Calculated properties

Compound	Space group	Case	Functional	Remark	Result	experiment
trirutile-type magnesium bismuthate	-	-	r2SCAN meta-GGA	-	average linear TEC at T = 1000 K 8.1 ppm/°C; average linear TEC at T = 1300 K 8.2 ppm/°C	-
cesium hexafluoroiodate(V)	#148	-	r2SCAN shifted to the HSE06 gap	-	direct optical absorption onset E_onset at 1 μm⁻¹ 5.29 eV; calculated absorption edge offset above Eg 0.00 eV; direct optical absorption onset E_onset at 10 μm⁻¹ 5.32 eV; α_dir(589 nm) 0.00 per μm; ideal solar cell efficiency for a 0.5 μm thick absorber with direct absorption only 0.0 %	-
rutile TiO2	P42/mnm	Ga on Ti's site next to Nb on Ti's site	r2SCAN meta-GGA	sensitive to the host's soft mode	E_bind ((Ga_Ti-Nb_Ti)^{0} from Ga_Ti^{-} + Nb_Ti^{+}, positive if bound) 0.01 eV	-
Ru4Si3 (001)/Ta3AlC2 (0001), lattice match 2	-	-	r2SCAN+rVV10	-	interface separation energy 4.94 J m⁻²; shortest interfacial contact distance 2.50 Å; ΔΦ (Ru4Si3 relative to Ta3AlC2) -0.472 eV	-
Hf3Ni	Cmcm	-	DFT (PBEsol)	-	mean density of states in a window of roughly ±0.2 eV centred on EF 1.141 states/eV per atom	-
ScBr2I	C2/m	Zr substituting for Sc, 1 in 8	r2SCAN+D3(BJ)	-	calculated width of the largest electronic gap close to EF 2.087 eV; calculated E_gap (HOMO-LUMO) 0.642 eV	-
Rh8Ru2V	#12	-	r2SCAN meta-GGA	-	imaginary part of the interband dielectric function at 3 eV 19; imaginary part of the interband dielectric function at 5 eV 4.5	-
Rb(UO2)2(C2O4)2(OH)·2H2O	#11	-	r2SCAN+U	-	main component Vzz of the EFG tensor at Rb -3.36 ×10²¹ V/m²; electric field gradient asymmetry η at the rubidium nucleus 0.19; Rb NQCC (absolute value) 10.8 MHz; highest-frequency Rb NQR line 5.45 MHz; main component Vzz of the EFG tensor at U 110 ×10²¹ V/m²; electric field gradient asymmetry η at the uranium nucleus 0.15	-
CoPt (101)/KNdTe2 (0001)	-	-	r2SCAN+rVV10	this method failed a lab check: work of separation	interface separation energy 0.423 J m⁻²	-
GaAl3O6	P-1	-	HSE06 hybrid DFT	-	κph(300 K) along a from HSE06 Boltzmann transport calculations 21.21 W m-1 K-1; κph,b (300 K, HSE06 BTE) 24.16 W m-1 K-1; lattice thermal conductivity along the c axis at 300 K (BTE, HSE06) 18.66 W m-1 K-1; HSE06 BTE mean free path Λ50 at 50% thermal conductivity accumulation at 300 K 94.0 nm; isotopically pure mean κL at 300 K (HSE06, BTE) 21.57 W m-1 K-1; Γ_4ph/Γ_total of heat-carrying modes (300 K, BTE, HSE06) 2.7 %	-
C2InSiTi4	#187	-	HSE06 hybrid DFT	-	elastic modulus C33 315.0 GPa; elastic modulus C44 122.2 GPa; Poisson's ratio (Voigt–Reuss–Hill average) 0.196; longitudinal acoustic velocity (polycrystalline average) 7.746 km s⁻¹; polycrystalline transverse sound velocity 4.765 km s⁻¹; θD from the mean sound velocity 653.6 K	-
KSi2P3	C2/c	interstitial Si	HSE06 hybrid DFT	further charges may be stable	(3+/2+) thermodynamic transition level above the valence band edge 0.14 eV; (3+/2+) thermodynamic transition level below the conduction band edge 1.54 eV; (2+/+) thermodynamic transition level above the valence band edge 1.19 eV; (2+/+) thermodynamic transition level below the conduction band edge 0.49 eV; (+/0) thermodynamic transition level above the valence band edge 1.41 eV; (+/0) thermodynamic transition level below the conduction band edge 0.28 eV	-
GaAlB2N4	Pm	-	r2SCAN meta-GGA	-	hole effective mass mh* harmonically averaged over directions 0.745 mₑ; Voigt–Reuss–Hill shear modulus 181.4 GPa; Young's modulus (Voigt–Reuss–Hill average) 444.8 GPa; Poisson's ratio (Voigt–Reuss–Hill average) 0.226; theoretical Vickers hardness (Hv, empirical model) 27.40 GPa	-
AlBSb2	R3m	+0.75% biaxial strain in the (10-10) plane	TM	-	mean density of states in a window of roughly ±0.2 eV centred on EF 0.033 states/eV per atom	-
Gd2Ti2O7 (100)/hexagonal CdSe (11-20)	-	-	r2SCAN+rVV10	-	interface separation energy 0.64 J m⁻²; shortest interfacial contact distance 2.22 Å; interface dipole -0.40 eV	-
La2UO6	Immm	-	r2SCAN meta-GGA	-	cell volume per atom 14.1 Å^3/atom	-
Ni2ScSn2Ti	#160	(01-12) slab, top layer 2 Sn, then 2 Ni	r2SCAN meta-GGA	-	work function φ 4.65 eV	-
Cu2Na2PuS4	#12	-	HSE06 hybrid DFT	-	calculated bandgap energy 1.04 eV	-
NaCaAlH2F4	P321	-	r2SCAN+rVV10	-	total magnetic moment per atom 0.00 μ_B/atom	-
baddeleyite (zirconium(IV) oxide)	-	-	r2SCAN+rVV10	-	theoretical density 5.84 g/cm3; formation energy with respect to competing phases -375 meV/atom; E_coh 7.69 eV per atom	density = 5.826 g/cm³ (baddeleyite), cohesive energy = 7.63 eV per atom (monoclinic, atomization enthalpy at 298 K, thermochemical cycle)
GaN2Zr4	#63	N 1s core electrons, reference: TiN, in space group 225	r2SCAN meta-GGA	-	binding energy with respect to EF 397.12 eV; shift in binding energy -0.05 eV; initial-state core-level shift -0.04 eV; core-hole screening contribution to the binding energy shift -0.01 eV	-
C10H14N2O4	#2	-	r2SCAN+rVV10	-	calculated minimum direct energy gap 1.51 eV	-
KGd(SO4)2·H2O	#14	-	HSE06 hybrid DFT	-	calculated bandgap energy 7.45 eV	-
AsSZr	#71	neutral S vacancy, S-rich growth conditions	r2SCAN+rVV10	-	ΔEf 3.34 eV	-
Ba3GdInS6	#167	-	r2SCAN+rVV10	-	rms displacement of S along c at 298 K 0.092 Å; r.m.s. amplitude of thermal vibration of S transverse to the c-axis at T = 298 K 0.100 Å	-
Cs2KCeF6	Fm-3m	-	HSE06 hybrid DFT	-	calculated minimum direct energy gap 3.69 eV	-
HfTeO4	Pna21	-	r2SCAN meta-GGA	-	total magnetic moment per atom 0.00 μ_B/atom	-
C14H12O3	#2	-	r2SCAN+rVV10	-	energy above the convex hull 186 meV/atom; E_coh 5.20 eV per atom; theoretical density 1.43 g/cm3	-
CuNaO3Ti	#62	-	r2SCAN meta-GGA	-	main component Vzz of the EFG tensor at Na -1.92 ×10²¹ V/m²; electric field gradient asymmetry η at the sodium nucleus 0.45; Na NQCC (absolute value) 4.82 MHz; highest-frequency Na NQR line 2.49 MHz; main component Vzz of the EFG tensor at Cu -8.12 ×10²¹ V/m²; electric field gradient asymmetry η at the copper nucleus 0.07	-
trisodium orthoborate	#14	(10-2) slab	r2SCAN meta-GGA	-	surface energy per unit area 0.57 J m⁻²	-
CaCuGaAl2	I4mm	-	SCAN+rVV10	-	formation energy from the elements -0.45 eV per atom	-
Ca2Fe3Mn5O24Sr6	#3	-	r2SCAN+U	-	total magnetic moment per atom 0.38 μ_B/atom	-